Simulation summary

Q: What does rVV10 give for NbO2 [Fmm2]?
A: The cell volume V is 153.0 Å³ and the number of formula units Z is 4.

Q: What does r2SCAN+rVV10 give for Rb<sub>3</sub>LiBr<sub>4</sub> [No. 167]?
A: The cell volume V (hexagonal axes, 48 atoms) is 1721 Å³.

Task: estimate the PET-MAD-S 1.6 (machine-learned potential) result for Y<sub>2</sub>P [No. 129].
Answer: cell volume V 142.4 Å³ and number of atoms in the cell 6

Q: What does DFT-PBE give for Si-III?
A: The cell volume V (16 atoms) is 296.7 Å³.